Q: What does r2SCAN meta-GGA give for Ga<sub>2</sub>Zn<sub>5</sub>Ag [I4/mmm, tetragonal]?
A: The electronic density of states at the Fermi level N(E<sub>F</sub>) is 0.28 per eV per atom.

Q: What does r2SCAN meta-GGA give for La2YCo [Pnma]?
A: The electronic density of states at the Fermi level N(E<sub>F</sub>) is 0.95 per eV per atom.

Task: estimate the r2SCAN meta-GGA result for Ti<sub>3</sub>As [P4<sub>2</sub>/n, tetragonal].
Answer: electronic density of states at the Fermi level N(E<sub>F</sub>) 0.60 per eV per atom

Task: estimate the r2SCAN meta-GGA result for BiSc<sub>3</sub>AsO [P2<sub>1</sub>/m, monoclinic].
Answer: electronic density of states at the Fermi level N(E<sub>F</sub>) 0.42 per eV per atom

Task: estimate the r2SCAN meta-GGA result for Al<sub>4</sub>Au<sub>3</sub>Ca<sub>2</sub>Ge [P-4m2, tetragonal].
Answer: electronic density of states at the Fermi level N(E<sub>F</sub>) 0.41 per eV per atom

Q: What does r2SCAN meta-GGA give for ScIr2SiB [I4mm]?
A: The electronic density of states at the Fermi level N(E<sub>F</sub>) is 0.26 per eV per atom.

Q: What does r2SCAN meta-GGA give for Mo<sub>2</sub>TaTi [Fm-3m, cubic]?
A: The electronic density of states at the Fermi level N(E<sub>F</sub>) is 1.19 per eV per atom.

Task: estimate the r2SCAN meta-GGA result for Ir<sub>2</sub>MgSrSi [P4/nmm, tetragonal].
Answer: electronic density of states at the Fermi level N(E<sub>F</sub>) 0.22 per eV per atom

Q: What does r2SCAN meta-GGA give for Bi<sub>5</sub>MoZr<sub>10</sub> [I422, tetragonal]?
A: The electronic density of states at the Fermi level N(E<sub>F</sub>) is 0.81 per eV per atom.

Task: estimate the r2SCAN meta-GGA result for CuTi<sub>2</sub>As<sub>3</sub> [P-4m2, tetragonal].
Answer: electronic density of states at the Fermi level N(E<sub>F</sub>) 0.52 per eV per atom

Q: What does r2SCAN meta-GGA give for Ga<sub>3</sub>Pt<sub>2</sub>Ti<sub>3</sub> [P-62m, hexagonal]?
A: The electronic density of states at the Fermi level N(E<sub>F</sub>) is 0.40 per eV per atom.

Task: estimate the r2SCAN meta-GGA result for Ir3Ga5 [P-4n2].
Answer: electronic density of states at the Fermi level N(E<sub>F</sub>) 0.067 per eV per atom